With r2SCAN+rVV10, we obtain for wurtzite AlN (P63mc) a unit-cell volume of 41.40 Å³ and a number of formula units Z of 2. Calculations on KY(CO3)F2 (R3m) with r²SCAN yield a unit cell volume (hexagonal axes, 24 atoms) of 362.4 Å³. With r²SCAN, we obtain for intermetallic La2Y2Zn3Ga (R3m) a cell volume (hexagonal axes) of 595.0 Å³ and a number of formula units Z of 3. With r²SCAN, we obtain for Y9C (P63/mcm) a unit cell volume (20 atoms) of 619.0 Å³. With r²SCAN, we obtain for intermetallic RhPt9Cu2 (P4/mmm) a volume of the conventional unit cell of 175.3 Å³ and a number of formula units Z of 1. Calculations on BaVMo2O8 (barium vanadium molybdenum oxide) (P-3m1) with r2SCAN+U yield a unit-cell volume (Z = 1) of 202.8 Å³. With GGA-PBEsol, we obtain for In5AlP4Bi2 (P3m1) a unit-cell volume of 338.0 Å³ and a number of formula units Z of 1. Calculations on Rb3NbSe2Te2 (Fmm2) with MS1 yield a cell volume V of 1346 Å³, a number of atoms in the cell of 32 and a volume per atom of 42.06 Å³. Calculations on TbBiV2W2O12 (Pc) with r2SCAN+U yield a unit-cell volume (36 atoms) of 430.6 Å³ and a volume per atom of 11.96 Å³. With GGA-PBE, we obtain for rocksalt LaTe a unit cell volume (8 atoms) of 272.6 Å³ and a volume per atom of 34.07 Å³. Calculations on Fe3NiP2 (iron nickel phosphide) (Pmc2_1) with r²SCAN yield a conventional cell volume (12 atoms) of 131.3 Å³. With rVV10, we obtain for Ag3AlGa2S3Se3 (Cm) a cell volume V (Z = 2) of 563.0 Å³ and a volume per atom of 23.46 Å³. Calculations on YAgTe2 (yttrium silver telluride) (Pmm2) with PBE0 yield a volume of the unit cell (4 atoms) of 115.4 Å³. With r2SCAN+rVV10, we obtain for MgICl (P2_1/m) a cell volume V of 176.6 Å³ and a number of formula units Z of 2. Calculations on intermetallic Ti2AgZn (P4/mmm) with GGA-PBEsol yield a unit-cell volume of 62.36 Å³, a number of atoms in the cell of 4 and a volume per atom of 15.59 Å³. Calculations on NiAu2Zn (P4mm) with r²SCAN yield a unit cell volume (4 atoms) of 58.60 Å³. With GGA-PBEsol, we obtain for ordered Hf0.5Ti0.5Sn (P4/mmm) a cell volume of 80.44 Å³ and a number of atoms in the cell of 4. With HSE, we obtain for LiRhF4 (P21/c) a cell volume of 134.2 Å³ and a number of atoms in the cell of 12. With r2SCAN+rVV10, we obtain for YCuZn2Te4 (yttrium copper zinc telluride) (R3m) a volume of the conventional unit cell (hexagonal axes) of 670.1 Å³ and a number of atoms in the cell of 24. Calculations on La2TiCoO6 (lanthanum titanium cobalt oxide) (Fm-3m) with r²SCAN yield a conventional cell volume (Z = 4) of 478.8 Å³. Calculations on intermetallic Ag2Al (C2/c) with PET-OMat-S (machine-learned potential) yield a unit cell volume (12 atoms) of 202.5 Å³. With GGA-PBEsol, we obtain for Rb2NaMnF6 (rubidium sodium manganese fluoride) (I4/mmm) a unit cell volume of 301.4 Å³ and a number of formula units Z of 2. Calculations on FeNbO2Se2 (Cmmm) with CHGNet 0.3.0 (machine-learned potential) (remark: not the ground state) yield a conventional cell volume of 197.1 Å³ and a number of atoms in the cell of 12. With GGA-PBEsol, we obtain for ScTaO4 (P-4m2) a volume of the unit cell of 62.47 Å³ and a number of atoms in the cell of 6.